Simulation summary

MgGa2Se4 (Fd-3m, no. 227) (in the MgSc2Se4 lattice) was studied in MACE-MPA-0 (machine-learned potential), where its min. optical phonon freq. at Γ (imag. as negative) equals 21.63 cm⁻¹.

HfSiTe4 (Cmc21) was studied in r2SCAN+rVV10, where its calculated lowest direct bandgap equals 0.58 eV and its calculated band gap with SOC equals 0.46 eV.

AgZn2AlSe3S (Cm, no. 8) was studied in DFT-r2SCAN, where its calculated VBM–CBM gap equals 1.8 eV.

GaNb3(PO4)6 (R3, no. 146) was studied in DFT-r2SCAN, where its rigidity modulus equals 43.0 GPa, its Young's modulus (Y) equals 107 GPa, its Poisson's ratio equals 0.24, its ρ equals 3.21 g/cc, its bulk modulus of elasticity equals 65.2 GPa and its universal anisotropy index A^U equals 1.5.

ScTi3Mn8 (Cm, no. 8) was studied in DFT-r2SCAN, where its ρ equals 5.89 g/cc, its cohesive energy of the solid equals 3.78 eV per atom and its N(E_F) equals 0.66 per eV per atom.

La2YScSe6 (P2_1/c, no. 14) (temp. 300 K) was studied in r2SCAN+rVV10, where its 50% quantile of the κ_L-weighted phonon frequency distribution equals 41 cm⁻¹ and its 90% quantile of the κ_L-weighted phonon frequency distribution equals 159 cm⁻¹.

SrCa3Cu2O6 (Cm, no. 8) was studied in r2SCAN and HSE06, where its k²_max (thickness-shear mode) equals 0.3 %, its highest transverse thin-film piezoelectric coefficient e_31,f equals 0.25 C m⁻² and its maximum piezoelectric energy-harvesting figure of merit (FOM) equals 0.55 GPa.

Within DFT-r2SCAN, CsBiNb2O7 (Pmc21) is found to have a position of the strongest Raman peak of 237 cm⁻¹, an integrated intensity of the strongest Raman line as a percentage of the total of 9, a scattering efficiency of the most intense Raman band of 230 ×10⁻⁹ per cm per sr, a summed Raman efficiency ΣS_i (all peaks) of 2600 ×10⁻⁹ per cm per sr and an average electronic dielectric constant of 4.50.